DFT results

| crystal | space group | method | remark | result |
|---|---|---|---|---|
| Co5AlCu | I4mm | hybrid DFT (HSE06) | doubtful | conventional cell volume 167.8 Å³; number of atoms in the cell 14 |
| AgGa3As2Se2 | P-4m2 | DFT (r2SCAN) | - | unit cell volume 190.8 Å³; number of atoms in the cell 8 |
| ZrTaBSn | P3m1 | OFR2 | - | cell volume 278.9 Å³; number of formula units Z 4; volume per atom 17.43 Å³ |
| Y3Sc3B2N8 | R3m | hybrid DFT (HSE06) | - | unit-cell volume (hexagonal axes, 48 atoms) 524.9 Å³ |
| SrBi2HfO6 | R3 | MACE-MPA-0+D3(BJ) (machine-learned potential) | - | unit cell volume (hexagonal axes, Z = 3) 470.0 Å³; volume per atom 15.67 Å³ |
| TiNbRu4IrAl3 | Amm2 | PET-OMAD-S (machine-learned potential) | - | volume of the conventional unit cell (20 atoms) 278.6 Å³; volume per atom 13.93 Å³ |
| Na3AsS4 | Pmn21 | AM05 | - | volume of the unit cell (16 atoms) 448.6 Å³ |
| La10Cu7O22 | Cmmm | r2SCAN+U+rVV10 | - | unit cell volume 1034 Å³; number of formula units Z 2 |
| Pb2CdSn3Te6 | C2/m | hybrid DFT (HSE06) | - | cell volume 776.9 Å³; number of atoms in the cell 24 |
| YTeO | Cmce | DFT (PBEsol) | - | unit cell volume 483.8 Å³; number of formula units Z 8; volume per atom 20.16 Å³ |
| Ca2Ir3Ge5 | Ibam | DFT (r2SCAN) | - | unit cell volume (40 atoms) 723.6 Å³ |
| ScAgGe | P-6m2 | DFT (r2SCAN) | - | conventional cell volume (6 atoms) 112.5 Å³ |
| Mg5Sn3Se8 | R-3m | DFT (r2SCAN) | - | volume of the unit cell (hexagonal axes) 1121 Å³; number of atoms in the cell 48 |
| HfSi3O8 | C222 | DFT (PBEsol) | - | unit-cell volume (Z = 2) 237.2 Å³; volume per atom 9.883 Å³ |
| WMoSi4 | Pmmn | PET-OMat-S (machine-learned potential) | - | unit cell volume 163.5 Å³; number of formula units Z 2 |
| Ta3Ru2Ga | P4/mmm | DFT (r2SCAN) | - | unit cell volume 96.79 Å³; number of formula units Z 1 |